DFT results

BeK<sub>2</sub>O<sub>4</sub>Ti (space group Pca2<sub>1</sub>) / r2SCAN+rVV10 / magnetic moment 0.00 μB/formula unit
AcCuN<sub>4</sub>Pu<sub>2</sub> (space group Cmcm) / r2SCAN meta-GGA / magnetic moment 8.0 μB per formula unit